Simulation summary

## Ca<sub>2</sub>CoFeO<sub>6</sub> (I4/m)
r2SCAN+U results
volume of the conventional unit cell: 213.8 Å³
number of atoms in the cell: 20
volume per atom: 10.69 Å³